DFT results

1. Rb2LiAlF6 (Fm-3m): r²SCAN cell volume 526.4 Å³, number of formula units Z 4